With r2SCAN, we obtain for AgCaGa₂ in Cmcm an interband imaginary permittivity ε″ at 0.5 eV of 35, an interband imaginary permittivity ε″ at 0.75 eV of 42, an interband imaginary permittivity ε″ at 1 eV of 42, an interband imaginary permittivity ε″ at 1.25 eV of 28, an interband imaginary permittivity ε″ at 1.5 eV of 28 and an interband imaginary permittivity ε″ at 2 eV of 19.